{"formula": "InSc2N3", "sg": "C2/c", "xc": "GW (G0W0@HSE06)", "computed direct band gap [eV]": 2.723}
{"formula": "Al2BeSiN4", "sg": "I-42m", "case": "V_Be defect", "xc": "HSE06", "transition level ε(-1/-2) measured from the VBM [eV]": 2.16, "transition level ε(-1/-2) measured down from the CBM [eV]": 2.53}
{"formula": "Cu2Ba3Li5", "sg": "P4/mbm", "xc": "r²SCAN with the coupling to phonons", "r2SCAN electronic specific heat coefficient γ, including any spin-orbit correction [mJ/(mol K²)]": 13.93}
{"formula": "ZrNF", "sg": "P2_1/c", "xc": "r²SCAN+rVV10", "maximum M_2 (longitudinal acoustic mode) [10⁻¹⁵ s³/kg]": 2.52, "maximum Brillouin figure of merit n⁷p²/(ρv) [10⁻⁹ m² s/kg]": 291, "mean refractive index change per unit pressure [10⁻³ per GPa]": 0.82, "maximum stress-optic coefficient [per TPa]": 13.33}
{"formula": "SrBaTe4", "sg": "P4/nbm", "case": "300 K", "xc": "r²SCAN+rVV10", "median phonon MFP for thermal transport [nm]": 16, "median v_g of heat-carrying phonons [km s⁻¹]": 1.7, "median relaxation time τ of the heat carriers [ps]": 8.8}
{"formula": "ScMoO4Br", "sg": "C2/m", "xc": "r2SCAN", "E_form [eV per atom]": -2.53}
{"formula": "C24H24N2O2", "sg": "P-1", "xc": "r²SCAN+rVV10", "E_form [eV per atom]": -0.13}
{"formula": "Sc2ErCs3Te6", "sg": "C2/m", "xc": "r²SCAN+rVV10", "V/N [Å³ per atom]": 36.3}
{"formula": "Na3PaI6Br2", "sg": "C2/m", "xc": "r²SCAN+rVV10", "energy above the ground-state hull [meV atom⁻¹]": 77, "cohesive energy of the solid [eV per atom]": 3.12, "mass per unit volume [g/cm^3]": 4.38, "heat of formation with spin-orbit effects included [eV per atom]": -1.299}
{"formula": "Mn2CoAl", "sg": "F-43m", "xc": "TASK", "remark": "doubtful: the run may have ended in a false, metastable or unconverged electronic or spin state", "highest spin moment of any atom [Bohr magnetons]": 3.770}
{"formula": "C2/m Nb6C5(110) on I4/mmm BaO2(110)", "xc": "r²SCAN+rVV10 with HSE06 band edges", "remark": "this method failed a lab check: a barrier's change between two metals on one substrate", "barrier height Φ_Bn [eV]": 1.51, "barrier height Φ_Bp [eV]": 2.34}
{"formula": "CaRh2Sn", "sg": "Fm-3m", "xc": "r2SCAN", "V/N [Å³ per atom]": 17.5}
{"formula": "WV14Nb", "sg": "Cmmm", "xc": "r2SCAN", "number of electrons in occupied 4d states per Nb atom": 4.5, "mean energy of the filled niobium 4d states measured from the Fermi level [eV]": -2.03, "number of electrons in occupied 3d states per V atom": 4.0, "mean energy of the filled vanadium 3d states measured from the Fermi level [eV]": -1.43, "number of electrons in occupied 5d states per W atom": 5.1, "mean energy of the filled tungsten 5d states measured from the Fermi level [eV]": -2.16}
{"formula": "NH4CuF3", "sg": "Pna2_1", "xc": "a study of an altermagnet's splitting in HSE06 (with r²SCAN's k-mesh correction)", "remark": "from a coarse k-mesh", "average altermagnetic splitting ⟨ΔE⟩ from HSE06 [eV]": 0.004}
{"formula": "PdZr3", "sg": "Cmcm", "xc": "r2SCAN", "B_0 [GPa]": 108}
{"formula": "La4PSe3", "sg": "Cmmm", "xc": "r²SCAN+rVV10", "ε′(633 nm)": 1.1, "imaginary part of the dielectric function at 633 nm": 1.6}
{"formula": "GaPtNb", "sg": "F-43m", "xc": "r2SCAN", "computed band gap E_g [eV]": 0.72}
{"formula": "Pb3Mg2S3Se2", "sg": "R-3m", "case": "-1% (10-10) biaxial strain", "xc": "MACE-MPA-0 (machine-learned potential)", "lowest q = 0 optical phonon frequency ν_opt (minus sign if imaginary) [cm^-1]": 27.03}
{"formula": "PtZrMg", "sg": "Pnma", "xc": "r2SCAN", "V/N [Å³ per atom]": 19.2}
{"formula": "Co5Nd2B2", "sg": "Cmcm", "xc": "r2SCAN", "E_form [eV per atom]": -0.18}
{"formula": "Al3Ga2P4As", "sg": "Imm2", "xc": "HSE06", "computed direct band gap [eV]": 2.251}
{"formula": "Sr4SCl6", "sg": "P4_2/nmc", "xc": "r²SCAN+SOC", "band gap E_g including spin-orbit coupling (r2SCAN) [eV]": 4.67}
{"formula": "SnAsO4F", "sg": "Pnma", "xc": "r2SCAN", "mean on-site interatomic force constant (IFC) for Sn [N/m]": 464, "mean on-site interatomic force constant (IFC) for As [N/m]": 804, "mean on-site interatomic force constant (IFC) for O [N/m]": 296, "mean on-site interatomic force constant (IFC) for F [N/m]": 126}
{"formula": "CdSiS", "sg": "P3m1", "xc": "RPA@r²SCAN", "remark": "doubtful: it includes the strain energy of another functional's geometry", "E_form [eV per atom]": -0.06}
{"formula": "MoHfSe4", "sg": "C2/m", "xc": "r²SCAN+rVV10", "computed band gap E_g [eV]": 0.00}
{"formula": "Co4Ca3Ge4", "sg": "I-43m", "xc": "r2SCAN", "Co quadrupolar coupling magnitude [MHz]": 5.93, "highest ν_NQR(Co) [MHz]": 1.27, "EFG tensor eigenvalue V_zz for Ge [×10²¹ V/m²]": -11.7, "Ge-site field-gradient asymmetry parameter": 0.00, "Ge quadrupolar coupling magnitude [MHz]": 55.5, "highest ν_NQR(Ge) [MHz]": 9.25}
{"formula": "TlMgO6Br", "sg": "P312", "xc": "MACE-MPA-0 (machine-learned potential)", "isotropic shear modulus μ (Hill approximation) [GPa]": 41.20, "modulus of elasticity (Hill average) [GPa]": 109.8, "elastic constant C11 [GPa]": 186.3, "elastic constant C12 [GPa]": 89.92, "elastic constant C13 [GPa]": 72.16, "elastic constant C33 [GPa]": 149.8}
{"formula": "BiNi2Y5", "sg": "I4/mcm", "xc": "r2SCAN", "interband contribution to ε_2 at 3 eV": 11, "interband contribution to ε_2 at 5 eV": 7.1}
{"formula": "Sn4Al3MgBa2", "sg": "P-4m2", "xc": "r2SCAN", "unscreened Drude plasma frequency ħω_p [eV]": 4.72, "minimum unscreened plasma energy over polarizations [eV]": 0.95, "first (lowest) plasmon energy [eV]": 11.68, "absorptance averaged over the solar spectrum in the opaque limit [%]": 42, "visible transmittance T_vis at a film thickness of 10 nm [%]": 17, "hyperbolic window width [eV]": 0.65}
{"formula": "RbFr2AsF6", "sg": "Fm-3m", "xc": "r²SCAN shifted to the HSE06 gap", "long-wavelength index of refraction": 1.62, "electronic contribution to the dielectric constant": 2.62, "589 nm refractive index": 1.64, "Abbe number V_d": 44, "threshold energy for direct absorption of 1 per micrometer [eV]": 5.91, "computed energy difference ΔE (absorption onset minus band gap) [eV]": 0.20}
{"formula": "C11H19Cl2NO3RuS2", "sg": "P-1", "xc": "r²SCAN+rVV10", "average partial charge on chlorine by Bader partitioning [e]": -0.63}
{"formula": "Cu3Pd2", "sg": "C2/m", "xc": "r2SCAN", "elastic constant C11 [GPa]": 237, "elastic constant C12 [GPa]": 158, "elastic constant C13 [GPa]": 118, "elastic constant C22 [GPa]": 207, "elastic constant C23 [GPa]": 149, "elastic constant C33 [GPa]": 246}